{"compound": "BaCdPb intermetallic", "space_group": "P63/mmc, #194", "method": "WC", "remark": "doubtful: it relaxed to a cell whose proportions differ from the given one's by over 8%", "volume per atom [Å^3/atom]": 33}
{"compound": "AgAu2Pb intermetallic", "space_group": "Cmc21, #36", "method": "DFT (PBEsol)", "volume per atom [Å^3/atom]": 20}